DFT results

trigonal Ta-W-Mo compound TaWMo (space group P3m1) was studied in DFT-PBEsol, where its cell volume V (Z = 1) equals 48.31 Å³.

Within DFT (r2SCAN), rhombohedral magnesium zinc tungsten oxide Mg<sub>18</sub>Zn<sub>8</sub>WO<sub>27</sub> (space group R-3m) is found to have a cell volume V (hexagonal axes) of 1562 Å³ and a number of atoms in the cell of 162.

orthorhombic magnesium gold chloride MgAuCl<sub>3</sub> (space group Pnma) was studied in DFT (r2SCAN), where its cell volume V (Z = 4) equals 472.2 Å³.

La2AlGa (space group Pm) was studied in MACE-MPA-0 (machine-learned potential), where its cell volume V equals 114.6 Å³ and its number of formula units Z equals 1.

monoclinic calcium hafnium zirconium nitride Ca<sub>2</sub>HfZrN<sub>4</sub> (space group P2/m) was studied in DFT-PBEsol, where its cell volume V equals 103.0 Å³ and its number of formula units Z equals 1.

Within MACE-MPA-0 (machine-learned potential), cubic Fe (space group Fm-3m) is found to have a cell volume V (4 atoms) of 41.18 Å³.

monoclinic Al<sub>2</sub>Ge<sub>3</sub>N<sub>4</sub> (space group P2<sub>1</sub>/m) was studied in DFT (r2SCAN), where its cell volume V (36 atoms) equals 473.0 Å³.

Within PET-MAD-S 1.6 (machine-learned potential), cubic ordered InAs<sub>0.25</sub>P<sub>0.75</sub> (space group P-43m) is found to have a cell volume V (8 atoms) of 211.1 Å³ and a volume per atom of 26.38 Å³.

Within r2SCAN+rVV10, orthorhombic ZrTeI (space group Pmmn) is found to have a cell volume V (6 atoms) of 190.9 Å³ and a volume per atom of 31.81 Å³.

Within DFT-PBEsol, hexagonal Ti-Rh compound TiRh (space group P-6m2) is found to have a cell volume V of 29.16 Å³ and a number of formula units Z of 1.

low-temperature orthorhombic La<sub>2</sub>NiO<sub>4</sub> was studied in r2SCAN+U, where its cell volume V (Z = 4) equals 382.2 Å³.

rhombohedral lanthanum molybdenum oxide La<sub>3</sub>MoO<sub>6</sub> (space group R-3) was studied in CHGNet 0.3.0 (machine-learned potential) (remark: not the ground state; doubtful: it relaxed to a cell whose proportions differ from the given one's by over 8%), where its cell volume V (hexagonal axes) equals 969.7 Å³ and its number of formula units Z equals 6.

Within SCAN+rVV10, tetragonal magnesium zinc sulfide Mg<sub>4</sub>ZnS<sub>5</sub> (space group I-4m2) is found to have a cell volume V of 433.4 Å³ and a number of formula units Z of 2.

Within DFT (r2SCAN), Mo3IrAgAl3 (space group P3m1) is found to have a cell volume V (Z = 1) of 131.3 Å³.

La4PtAu (space group P21/m) was studied in DFT (r2SCAN), where its cell volume V (12 atoms) equals 378.8 Å³ and its volume per atom equals 31.57 Å³.

hexagonal tin telluride SnTe (space group P6<sub>3</sub>/mmc) was studied in DFT (r2SCAN), where its cell volume V (4 atoms) equals 131.9 Å³.